Computed values

Ca<sub>3</sub>PCl<sub>3</sub> (space group Pm-3m) / r2SCAN+rVV10 and r2SCAN / α<sub>e</sub>: 1.91 / polaron binding energy for electrons: 73 meV / e⁻ polaron eff. mass: 0.78 m0 / α<sub>h</sub>: 1.93 / binding energy of the hole polaron: 74 meV / hole-polaron mass m<sub>pol</sub>: 0.83 m0
Zn<sub>4</sub>AsP<sub>7</sub> (space group P1) / hybrid DFT (HSE06) (remark: doubtful: it includes the strain energy of another functional's geometry) / E<sub>mix</sub> (ref. ZnP<sub>2</sub> and ZnAs<sub>2</sub>, both Pna21): 10.92 meV atom⁻¹
ScTiRh<sub>6</sub> (space group P4/mmm) / DFT (r2SCAN) / unscreened intraband plasma energy: 5.72 eV / smallest eigenvalue of the unscreened plasma frequency tensor: 5.48 eV / first (lowest) plasmon energy: 9.74 eV / quasi-static Q<sub>LSPR</sub> (−ε<sub>1</sub>/ε<sub>2</sub>) at 633 nm: 0.32 / solar-weighted absorptance of an optically thick sample: 31 % / luminous transmittance of a 10 nm thick film: 15 %
Sn<sub>2</sub>GeF<sub>6</sub> (space group P-1), CB electrons / HSE06 + SOC / peak thermoelectric power factor per relaxation time at 300 K for a thermopower magnitude of 100 μV/K or more: 6.7 ×10¹⁰ W/(m K² s)
Sc<sub>5</sub>GeTe<sub>5</sub> (space group C2/m) / r2SCAN+rVV10 / volume-normalised absorption cross-section of a small spherical particle in water over 400–700 nm: 12 μm²/μm³ / volume-normalised absorption cross-section of a small spherical particle in water over 700–1350 nm: 4.1 μm²/μm³
Cs3Bi(PO4)2 (space group P-3m1) / r2SCAN shifted to the HSE06 gap + SOC / ordinary refractive index at 589 nm: 1.79 / refractive index at 589 nm for light polarized along c: 1.78
VP2O7 (space group P-1) / r2SCAN+U / energy above the convex hull: 0.0 meV atom⁻¹ / volumetric mass density: 2.97 g/cm^3
Sr2InGa7 (space group P-4m2) / DFT (r2SCAN) / mean imaginary part of the interband dielectric function from 800 to 2500 nm: 26
NaZnAsO<sub>4</sub>·2H<sub>2</sub>O (space group P-1) / hybrid DFT (HSE06) / theoretical E<sub>g</sub> (direct): 5.33 eV / theoretical band-gap energy (incl. SOC): 5.28 eV
Y<sub>3</sub>AlS (space group Pnma) / r2SCAN+rVV10 / energy above the convex hull: 20 meV atom⁻¹ / atomization energy per atom: 5.09 eV atom⁻¹ / volumetric mass density: 4.29 g/cm^3
cupric molybdate-III (space group P-1), (100) surface, 4.6 Å thick film / DFT (r2SCAN) (remark: not the ground state) / mean nearest-neighbour (NN) spacing: 1.747 Å / height difference between the highest and lowest nuclei in the film: 4.840 Å / shortest interatomic contact: 1.702 Å
MgZnSnSe<sub>4</sub> (space group I-4) / r2SCAN+rVV10 and r2SCAN / elastic stiffness constant C<sub>11</sub>: 50.9 GPa / elastic stiffness constant C<sub>12</sub>: 29.8 GPa / elastic stiffness constant C<sub>13</sub>: 29.9 GPa / elastic stiffness constant C<sub>33</sub>: 53.6 GPa / elastic stiffness constant C<sub>44</sub>: 28.0 GPa / elastic stiffness constant C<sub>66</sub>: 29.3 GPa